Crystal & Space group & System & Theory & Relative DMFT spectral weight of the magnetic ions at the poorer gap edge (taken as 0 for no gap or a gap set by a wide band) [%] \\
\hline
MoMnIr6 & P-6m2 & double counting: fixed, bands: r2scan, kelvin: 600 & r2SCAN+DMFT at 600 K with a fixed double counting & 0.00 \\